Within r²SCAN, Hg2ZnMgS4 in I-42m (remark: without LO-TO splitting) is found to have a highest zone-center phonon of 335 cm⁻¹.

C13H12N4O2S2 in P-1 was studied in r2SCAN+rVV10, where its electrons per atom (filled shells, C 2p) equals 2.7, its band centre from the valence band top (filled shells, C 2p) equals -5.21 eV, its electrons per atom (filled shells, H 1s) equals 0.7, its band centre from the valence band top (filled shells, H 1s) equals -5.50 eV, its electrons per atom (filled shells, O 2p) equals 4.1 and its band centre from the valence band top (filled shells, O 2p) equals -5.22 eV.

Within r²SCAN, ZrN on 3C-SiC(110) is found to have an interface energy of 2.44 J/m².

Ag3FrO2 in P-3m1 was studied in r2SCAN+rVV10, where its electron mass (in the ab plane) equals 0.89 m_e and its electron mass (along c) equals 2.3 m_e.

Pt2Te in P63/mmc was studied in r²SCAN, where its mean Bader basin volume (Pt) equals 19.2 Å³ and its mean Bader basin volume (Te) equals 20.3 Å³.

PdCoO2(0001) on a trigonal GeO2(10-11) substrate was studied in r2SCAN+rVV10, where its shortest distance across equals 1.96 Å.

Ga5CoLu in P4/mmm was studied in PBEsol, where its density of states within about 0.2 eV of the Fermi level equals 0.285 states/eV per atom.

Within r²SCAN, LaCu in Pnma is found to have a calculated band gap of 0.0 eV.

Within r²SCAN, Pr3SiN3Se2 in R-3 is found to have a mean Bader charge (Pr) of 1.97 e, a mean Bader charge (Si) of 3.15 e, a mean Bader charge (N) of -2.12 e and a mean Bader charge (Se) of -1.35 e.

Ir4NbCa2Ge3 in P-4m2 was studied in r²SCAN, where its field gradient Vzz (Ca) equals 0.42 ×10²¹ V/m², its field gradient's asymmetry (Ca) equals 0.76, its quadrupole coupling size (Ca) equals 0.415 MHz, its highest NQR line (Ca) equals 0.083 MHz and its field gradient's asymmetry (Nb) equals 0.00.

Within r2SCAN+rVV10, In22MnSiAs8Se24 in Cm (remark: the magnetic order is undecided) is found to have a magnetic moment of 0.1 μB per atom.

Pd15Mn4Ti in P4/mmm was studied in r²SCAN, where its states at the Fermi level per eV per atom of its element (Ti 3d) equals 0.64, its states at the Fermi level per eV per atom of its element (Mn 3d) equals 0.18 and its states at the Fermi level per eV per atom of its element (Pd 4d) equals 0.67.

Hf4N3 in C2/m was studied in r2SCAN+D3(BJ)-ATM, where its volume equals 13 Å³ per atom.

Within r²SCAN, SnY4PS2 in P2/m is found to have a mean interband ε2 from 800 to 2500 nm of 7.7.

Within r²SCAN, Zn3MoZr4 in P4/mmm is found to have a density of 7.35 g/cm³, an energy above competing phases of 11 meV/atom, a cohesive energy of 4.35 eV/atom and a states at Fermi level of 0.60 per eV per atom.

NaErO2 in C2/c was studied in r²SCAN, where its nearest neighbours (Er–O) equals 2.25 Å and its nearest neighbours (Na–O) equals 2.37 Å.

Within r²SCAN, CuKSe in Cmcm is found to have a lowest optical phonon at the zone centre (negative if imaginary) of 37.24 cm⁻¹, a mean electronic relative permittivity of 3.628 and a long-wavelength refractive index (mean over directions) of 1.905.

Within Boltzmann equation in r2SCAN, with As's mass set to 121.8, scandium orthoarsenate (ScAsO4) in Cmmm (temperature: 300, mass of: As, mass: 121.8) is found to have a share of the lattice thermal conductivity that is tunnelling between modes at 300 K by the Boltzmann equation in r2SCAN, with one element's mass changed of 2.43 %, a share of the heat-carrying phonons' scattering that is by four-phonon collisions at 300 K by the Boltzmann equation in r2SCAN, with one element's mass changed of 5.2 %, a free path beyond which half of the heat is carried at 300 K by the Boltzmann equation in r2SCAN, with one element's mass changed of 31.9 nm, a lattice thermal conductivity along a at 300 K by the Boltzmann equation in r2SCAN, with one element's mass changed of 11.18 W/(m K), a lattice thermal conductivity along b at 300 K by the Boltzmann equation in r2SCAN, with one element's mass changed of 18.90 W/(m K) and a lattice thermal conductivity along c at 300 K by the Boltzmann equation in r2SCAN, with one element's mass changed of 28.48 W/(m K).

Within r²SCAN, MgN3O9 in Cc is found to have a bulk over shear modulus of 1.59, a longitudinal sound speed of 2.83 km/s, a transverse sound speed of 1.65 km/s, a mean sound speed of 1.83 km/s, a Debye temperature of 229 K and a minimum lattice thermal conductivity of 0.60 W/(m K).

PuLiRbS3 in Cmcm was studied in r2SCAN+rVV10, where its site moments (Pu) equals 4.01 μB.

Within r2SCAN+U, BaNdCuO5B in P4bm is found to have a largest spin moment within a sphere without 4f moments of 0.60 μB, a mean spin splitting in the top 1 eV of filled states of 0.015 eV, a mean spin splitting in the bottom 1 eV of empty states of 0.009 eV and a best other order less best altermagnet of 0.0 meV per magnetic atom.

Within r2SCAN with spin–orbit coupling, holes in Sr2ZnHfS5 in Cmc21 is found to have a Seebeck coefficient at 300 K (doping 1e+18 per cm³) of 525 μV/K, a Seebeck coefficient at 300 K (doping 1e+19 per cm³) of 332 μV/K and a Seebeck coefficient at 300 K (doping 1e+20 per cm³) of 167 μV/K.

Al2ScSi in I4/mmm was studied in r²SCAN, where its formation energy equals -0.4 eV per atom.

Within r²SCAN, Ga3YBaO7 in Cmm2 is found to have a volume of 14 Å³ per atom.